## Ti2AlN in P63/mmc
PBEsol results
unit-cell volume: 103.0 Å³
number of formula units Z: 2

## ZrTi2Nb in No. 164
r2SCAN results
unit cell volume: 229.0 Å³
number of atoms in the cell: 12

## La4Sn2N in I4/mmm
r2SCAN results
unit cell volume: 424.9 Å³
number of atoms in the cell: 14

## SiC4H8Br4 in No. 11
r2SCAN results
cell volume V (Z = 2): 691.2 Å³

## Ba3MnNiO6 in C2/c
PBE+U results
cell volume V: 674.1 Å³
number of formula units Z: 4

## TaNbW6 in No. 123
PET-MAD-S 1.6 (machine-learned potential) results
unit cell volume (8 atoms): 131.3 Å³
volume per atom: 16.41 Å³

## TaNb3O10 in No. 8
r2SCAN results
unit cell volume: 386.6 Å³
number of formula units Z: 2

## Pt7Si in No. 225
GFN1-xTB (tight binding) results
volume of the unit cell: 546.3 Å³
number of formula units Z: 4

## Sr2NbSnO6 in No. 123
PBE results
unit cell volume: 139.4 Å³
number of atoms in the cell: 10
volume per atom: 13.94 Å³

## HfSe in P63/mmc
PBEsol results
unit cell volume (4 atoms): 74.63 Å³

## NiAl in P-6m2
PBEsol results
unit cell volume (Z = 1): 24.35 Å³

## HfZrNi4Al2 in P-6m2
HSE06 results
conventional cell volume (8 atoms): 114.6 Å³

## zinc blende GeC
PBE results
unit cell volume (8 atoms): 98.38 Å³
volume per atom: 12.30 Å³

## CuPt-type InAlP2
PBE results
unit-cell volume (hexagonal axes, 12 atoms): 282.2 Å³

## GaAlSb2 in No. 26
PBE results
unit-cell volume: 240.8 Å³
number of formula units Z: 2

## hexagonal Na3Sb in No. 194
PET-OMat-S (machine-learned potential) results
unit cell volume (Z = 2): 239.3 Å³

## SrCaTi2O6 in No. 44
SevenNet-l3i5 (machine-learned potential) results
volume of the unit cell (20 atoms): 238.6 Å³

## Cs2PbF6 in P-3m1
PET-MAD-S 1.6+D3(BJ) (machine-learned potential) results
unit cell volume (Z = 1): 175.0 Å³
volume per atom: 19.45 Å³

## RhIn2 in Fm-3m
PET-MAD-S 1.6 (machine-learned potential) results
unit cell volume: 253.4 Å³
number of formula units Z: 4

## CsKCd2Cl6 in Cmcm
r²SCAN+rVV10 results
cell volume V (40 atoms): 1072 Å³

## Zr5Ti3Co2Ag6 in No. 107
PET-OMat-S (machine-learned potential) results
unit cell volume (32 atoms): 576.2 Å³

## Zn3As2O8 in No. 2
r²SCAN+D3(BJ) results
volume of the conventional unit cell: 155.1 Å³
number of atoms in the cell: 13
volume per atom: 11.93 Å³

## Ni4Cu5Al3 in P3m1
PBEsol results
unit cell volume (Z = 1): 137.8 Å³
volume per atom: 11.48 Å³

## Ba2HgCoO4 in No. 123
PBEsol results
conventional cell volume: 139.7 Å³
number of formula units Z: 1

## Fe3B in No. 62
PBEsol results
unit cell volume: 147.8 Å³
number of formula units Z: 4

## ZrBr in No. 166
rev-vdW-DF2 results
unit cell volume (hexagonal axes, Z = 6): 299.4 Å³
volume per atom: 24.95 Å³

## BeZnCuGaSe4 in No. 82
PET-OMAD-S (machine-learned potential) results
cell volume: 326.3 Å³
number of atoms in the cell: 16
volume per atom: 20.40 Å³

## Mn2Co3Zn in No. 164
r2SCAN results
cell volume (Z = 2): 142.1 Å³

## Si4SnGe3 in No. 42
PET-OMat-S (machine-learned potential) results
volume of the unit cell (32 atoms): 743.9 Å³

## Ta6AlGa in No. 38
PBEsol results
cell volume V (16 atoms): 270.9 Å³

## PtNiCu3 in Imm2
PBEsol results
cell volume: 119.6 Å³
number of formula units Z: 2

## ε-Fe
PBEsol results
conventional cell volume (2 atoms): 19.73 Å³